DFT results

monoclinic ordered HfSnSe2.5S1.5 (space group Cm, monoclinic) | TM (remark: doubtful: it includes the strain energy of another functional's geometry) | formation energy referenced to the P3m1 phases of HfSnS4 and HfSnSe4: -3.286 meV atom⁻¹